| crystal | symmetry | theory | result |
|---|---|---|---|
| CaAgP | P63/mmc | DFT (r2SCAN) | volume of the unit cell 125.3 Å³; number of formula units Z 2; volume per atom 20.88 Å³ |
| scheelite-type lutetium orthovanadate | I41/a, no. 88 | hybrid DFT (HSE06) | unit cell volume 274.9 Å³; number of atoms in the cell 24 |
| Cd2SeTe | P3m1, no. 156 | PBE+D3(BJ) | unit cell volume 124.8 Å³; number of formula units Z 1; volume per atom 31.19 Å³ |
| Cl5InNa2Sn | Cmc21, no. 36 | r2SCAN+rVV10 | cell volume 996.1 Å³; number of formula units Z 4; volume per atom 27.67 Å³ |